We ran r²SCAN + SOC on Ba2MgGa2P4 (C2/m) (remark: The undoped crystal's own electrons and holes change the coefficient by 10 μV/K or more up to 10¹⁹ per cm³ at 600 K and up to 10²⁰ at 900 K, and the second set's often at heavier doping and lower temperature too. Those values, of which some even have their sign reversed, hang on the gap, and on giving electrons and holes the same relaxation time. r2SCAN usually makes a gap too narrow. HSE06 gives these bands a gap of 0.91 eV) and found that its σ_3/τ (undoped, 300 K) is 5.6e-05 ×10¹⁸ per Ω m s, its σ_3/τ (undoped, 600 K) is 0.024 ×10¹⁸ per Ω m s and its σ_3/τ (undoped, 900 K) is 0.20 ×10¹⁸ per Ω m s.

When Mg4P6ON12 (I-43m) is calculated with HSE06, the calculated minimum direct band gap is 5.56 eV and the calculated band gap with SOC is 5.31 eV.

When La3Bi5O12 (I-43m) (at 600 K) is calculated with r²SCAN, the median free path of the heat carriers is 29 nm, the median group velocity of heat-carrying phonons is 2.1 km/s and the median lifetime of heat-carrying phonons is 10 ps.

When CaPtGa5 (P4/mmm) is calculated with r²SCAN, the calculated band gap with SOC is 0.00 eV.

We ran r²SCAN+U shifted to the HSE06 gap on sodium uranate(V) (R3c) and found that its long-wavelength index of refraction is 2.00, its high-frequency relative permittivity is 4.00, its refractive index at a wavelength of 589 nm is 2.05, its long-wavelength Δn is 0.006, its birefringence at 589 nm is 0.007 and its Abbe no. is 29.

When CuC5O2N2H3Br (Pmc21) is calculated with r²SCAN+rVV10, the unscreened Drude plasma energy is 1.45 eV, the minimum principal-axis bare plasma energy ħω_p,min is 0.03 eV, the lowest plasmon excitation energy is 1.01 eV, the width of the transparency window above the plasmon is 1.95 eV, the solar energy absorption of an opaque layer is 85 % and the visible transmittance T_vis at a film thickness of 10 nm is 88 %.

When Bi substituting for Ti in Ti2GeO6 (P42/mnm) (1 in 8) is calculated with HLE17 (remark: doubtful), the total spin magnetic moment of the cell is 0.333 Bohr magnetons and the largest on-site spin moment is 0.065 Bohr magnetons.

When Rb2NiMnSe4 (Fddd) is calculated with r²SCAN+rVV10, the EFG V_zz (Se) is -13.9 ×10²¹ V/m² and the electric field gradient asymmetry η at the selenium nucleus is 0.44.

We ran PBEsol on In4BNP4 (R3m) and found that its lowest zone-center optical phonon frequency (negative if imaginary) is 37.08 cm⁻¹.

When a Cl_i center in calcium hydroxychloride (P63mc) is calculated with r²SCAN with HSE06 band edges, the unpaired-spin count for q = +1 is 0.00, the unpaired-spin count for q = 0 is 1 and the unpaired-spin count for q = -1 is 0.00.

When NaPb2PuCl8 (P2/m) is calculated with r²SCAN+rVV10, the E_f is -1.86 eV atom⁻¹.

We ran r²SCAN on Na2Ca3Si6O16 (P-1) and found that its C45 is 0.8 GPa, its C46 is -5.3 GPa and its C56 is 1.1 GPa.

We ran r²SCAN + SOC on BiSb7Te12 (C2/m) (remark: The undoped crystal's own electrons and holes change the coefficient by 10 μV/K or more up to 10¹⁸ per cm³ at 300 K, up to 10¹⁹ at 600 K and up to 10²⁰ at 900 K, and the second set's often at heavier doping and lower temperature too. Those values hang on the gap, and on giving electrons and holes the same relaxation time. r2SCAN usually makes a gap too narrow. In the DFT code and without spin-orbit coupling, HSE06 gives these bands a gap of 0.48 eV) and found that its σ_3/τ (undoped, 300 K) is 0.087 ×10¹⁸ per Ω m s, its σ_3/τ (undoped, 600 K) is 0.93 ×10¹⁸ per Ω m s and its σ_3/τ (undoped, 900 K) is 2.6 ×10¹⁸ per Ω m s.

When a (0001)-oriented surface of PrAl2Si2 (P-3m1) is calculated with PBEsol, the surface energy σ is 0.98 J m⁻².

We ran r²SCAN on a (11-20)-oriented surface of Nb7Rh (R-3m) and found that its adsorption energy of intact N2 (r²SCAN) is -3.03 eV.

We ran MS-B86bl on Si5C (Imm2) and found that its atomic volume is 16.5 Å³/atom.

We ran r²SCAN on FePd4 (I4/m) and found that its absorption cross section per unit volume of a small sphere in water from 400 to 700 nm is 14 μm²/μm³ and its absorption cross section per unit volume of a small sphere in water from 700 to 1350 nm is 2.8 μm²/μm³.

When strontium trisulfide (P-421m) is calculated with r²SCAN, the Frohlich parameter (hole) is 4.5 and the electron polaron coupling constant α is 2.3.

When Y8Si5As (I-4) is calculated with r²SCAN, the Y-4d N(E_F) per eV per Y atom is 1.18, the Si-3p N(E_F) per eV per Si atom is 0.093, the As-4s N(E_F) per eV per As atom is 0.010 and the As-4p N(E_F) per eV per As atom is 0.067.

We ran r²SCAN+rVV10 on L12 Zr3Al and found that its elastic stiffness c33 is 156 GPa, its elastic stiffness c44 is 81.1 GPa and its elastic stiffness c66 is 81.1 GPa.

When Sn2SeS3 (Pm) is calculated with r²SCAN+rVV10 and r²SCAN, the C44 is 46.9 GPa, the C55 is 9.0 GPa, the C66 is 9.0 GPa, the C15 is 0.0 GPa, the C25 is -0.8 GPa and the C35 is 1.0 GPa.

We ran r²SCAN on Hf6PtSn2 (P-62m) and found that its C11 is 217 GPa, its C12 is 89.4 GPa, its C13 is 107 GPa, its C33 is 162 GPa and its C44 is 89.5 GPa.

We ran r²SCAN shifted to the HSE06 gap on NaBa4Am3O12 (Im-3m) and found that its energy at which direct absorption first reaches 10 per micrometre is 4.56 eV, its α_dir(589 nm) is 0.00 per μm and its ideal solar cell efficiency for a 0.5 μm thick absorber with direct absorption only is 1.6 %.

When the AlN(11-20)/AlInN2(010) [wurtzite (10-10)] interface is calculated with r²SCAN+rVV10, the work of separation (WoS) is 1.86 J m⁻², the shortest interfacial contact distance is 1.62 Å and the interfacial dipole is -0.16 eV.